Calculated properties

Compound & Space group & Method & Result \\
\hline
Pt$_3$Ag$_4$ & C2/m, no. 12 & r2SCAN meta-GGA & mean Bader basin volume (Pt) 17.5 Å³; mean Bader basin volume (Ag) 15.3 Å³ \\
Rb$_3$Ce$_3$TiTe$_8$ & R$\bar{3}$m, no. 166 & r2SCAN+rVV10 & mean Bader basin volume (Rb) 30.1 Å³; mean Bader basin volume (Ce) 23.1 Å³; mean Bader basin volume (Ti) 11.8 Å³; mean Bader basin volume (Te) 50.1 Å³ \\
RhHf$_3$S$_6$ & R$\bar{3}$, no. 148 & r2SCAN meta-GGA & mean Bader basin volume (Rh) 15.6 Å³; mean Bader basin volume (Hf) 12.3 Å³; mean Bader basin volume (S) 24.0 Å³ \\
ordered TaTe$_{1.5}$Se$_{0.5}$ & P$\bar{6}$m2, no. 187 & r2SCAN+rVV10 & mean Bader basin volume (Ta) 15.6 Å³; mean Bader basin volume (Te) 32.5 Å³; mean Bader basin volume (Se) 28.7 Å³ \\
Ca$_3$GaP$_3$ & Pnma, no. 62 & r2SCAN meta-GGA & mean Bader basin volume (Ca) 14.1 Å³; mean Bader basin volume (Ga) 15.2 Å³; mean Bader basin volume (P) 33.9 Å³ \\
Cu$_2$MgO$_4$ & I4$_1$/a, no. 88 & r2SCAN meta-GGA & mean Bader basin volume (Cu) 8.4 Å³; mean Bader basin volume (Mg) 5.0 Å³; mean Bader basin volume (O) 11.3 Å³ \\
BaTiO$_3$ & P6$_3$/mmc, no. 194 & r2SCAN meta-GGA & mean Bader basin volume (Ba) 22.0 Å³; mean Bader basin volume (Ti) 6.8 Å³; mean Bader basin volume (O) 13.1 Å³ \\
Sc$_3$Ir$_2$In$_3$ & P$\bar{6}$2m, no. 189 & r2SCAN meta-GGA & mean Bader basin volume (Sc) 10.8 Å³; mean Bader basin volume (Ir) 26.1 Å³; mean Bader basin volume (In) 24.4 Å³ \\
CaCu$_9$Cd$_2$ & P4/mbm, no. 127 & r2SCAN meta-GGA & mean Bader basin volume (Ca) 13.3 Å³; mean Bader basin volume (Cu) 13.8 Å³; mean Bader basin volume (Cd) 17.9 Å³ \\
C$_{16}$H$_{12}$Cl$_2$N$_4$Zn & P$\bar{1}$, no. 2 & r2SCAN+rVV10 & mean Bader basin volume (Zn) 11.7 Å³; mean Bader basin volume (C) 9.9 Å³; mean Bader basin volume (N) 14.6 Å³; mean Bader basin volume (H) 6.4 Å³; mean Bader basin volume (Cl) 35.4 Å³ \\
BaYbSi4N7 & P63mc & r2SCAN meta-GGA & mean Bader basin volume (Ba) 21.6 Å³; mean Bader basin volume (Yb) 12.1 Å³; mean Bader basin volume (Si) 3.4 Å³; mean Bader basin volume (N) 15.3 Å³ \\
SrZn$_2$Sb$_2$ & Pnma, no. 62 & r2SCAN+rVV10 & mean Bader basin volume (Sr) 21.0 Å³; mean Bader basin volume (Zn) 17.6 Å³; mean Bader basin volume (Sb) 36.9 Å³ \\
YPu2I6 & C2/m & r2SCAN+rVV10 & mean Bader basin volume (Y) 16.8 Å³; mean Bader basin volume (Pu) 25.6 Å³; mean Bader basin volume (I) 45.4 Å³ \\
La$_2$CoAuN & P4/mmm, no. 123 & r2SCAN meta-GGA & mean Bader basin volume (La) 21.4 Å³; mean Bader basin volume (Co) 16.8 Å³; mean Bader basin volume (Au) 30.3 Å³; mean Bader basin volume (N) 12.5 Å³ \\
Ca2MgPt3 & R-3m & r2SCAN meta-GGA & mean Bader basin volume (Ca) 13.3 Å³; mean Bader basin volume (Mg) 5.8 Å³; mean Bader basin volume (Pt) 27.4 Å³ \\
Y$_6$Bi$_5$Te & C2/m, no. 12 & r2SCAN+rVV10 & mean Bader basin volume (Y) 17.4 Å³; mean Bader basin volume (Bi) 44.5 Å³; mean Bader basin volume (Te) 42.5 Å³ \\